DFT results

Calculations on the (021) surface of TiFe5 (Cmmm) with r2SCAN yield a surface energy per unit area of 2.54 J m-2.